Calculated properties

At the GGA-PBEsol level, CoRh2Ge (I4/mmm, No. 139) shows a ΔHf of -0.3 eV per atom.
According to r2SCAN+rVV10, SnY4Te2S (Imma, No. 74) has a ΔHf of -1.6 eV per atom.
At the r²SCAN level, titanium monosilicide (TiSi) (Cmcm, No. 63) shows a ΔHf of -0.8 eV per atom. Experiment gives TiSi (Pnma) a formation enthalpy of -159 kJ/mol.
At the PET-OMat-S (machine-learned potential) level, GaRhU (P-62m, No. 189) shows a ΔHf of -0.5 eV per atom.
At the r2SCAN+rVV10 level, TaTe4I (P-1, No. 2) shows a ΔHf of -0.3 eV per atom.
According to r²SCAN, NaGeSb (P63mc) has a ΔHf of -0.3 eV per atom.
According to r2SCAN+rVV10, Rb2AgCl3F (Immm) has a ΔHf of -1.8 eV per atom.
According to r²SCAN, Rh6Fe5Ge (P2/m, No. 10) has a ΔHf of -0.3 eV per atom.
According to SevenNet-0 (machine-learned potential), NiZnYGe2 (I-4m2, No. 119) has a ΔHf of -0.5 eV per atom.
According to RPA@r2SCAN, TiSi4C5 (P3m1, No. 156) has a ΔHf of -0.2 eV per atom.
At the r²SCAN level, InPtPdNi (F-43m, No. 216) shows a ΔHf of -0.3 eV per atom.
According to r2SCAN+U+rVV10, copper(II) tetrachloroaluminate (CuAl2Cl8) (P21/c, No. 14) has a ΔHf of -1.5 eV per atom.
According to r²SCAN, In2Te (P-3m1, No. 164) has a ΔHf of -0.3 eV per atom. In the lab, In2Te (phase not stated) shows a formation enthalpy of -19 kcal/mol (298 K).
At the r²SCAN level, AlNi6Ge (P4/mmm, No. 123) shows a ΔHf of -0.3 eV per atom.
According to GGA-PBEsol, YScZn4 (C2/m) has a ΔHf of -0.2 eV per atom.
At the r²SCAN level, La2RhIrSn4 (Amm2) shows a ΔHf of -0.8 eV per atom.
At the HSE06 level, GaScHf6N (F-43m, No. 216) (remark: doubtful: it includes the strain energy of another functional's geometry) shows a ΔHf of -0.4 eV per atom.
According to r²SCAN, lead manganite (PbMnO3) (C2/c, No. 15) has a ΔHf of -1.7 eV per atom.
According to r2SCAN+rVV10, Cd2Hg2TeS3 (Cmm2, No. 35) has a ΔHf of -0.4 eV per atom.
According to r²SCAN, AgIrZrSc (F-43m, No. 216) has a ΔHf of -0.6 eV per atom.
At the r²SCAN level, SnNiGe (F-43m, No. 216) shows a ΔHf of -0.1 eV per atom.
At the GGA-PBEsol level, CdSr2O3 (P-3m1, No. 164) shows a ΔHf of -2.2 eV per atom.
At the r2SCAN+rVV10 level, InAlTe5 (Cmc21) shows a ΔHf of -0.3 eV per atom.
At the r2SCAN+rVV10 level, HgSn13Se26 (R-3) shows a ΔHf of -0.4 eV per atom.